| formula | method | remark | work of separation W_sep [J m⁻²] | metal–substrate work of adhesion Wa (not exceeding 2σ_metal) [J m⁻²] | angle of contact [degrees] |
|---|---|---|---|---|---|
| Ir (111)/bixbyite-structured In2O3 (110) interface | r2SCAN+rVV10 | this method failed a lab check: a work of adhesion's change between two substrates | 1.75 | 1.75 | 113 |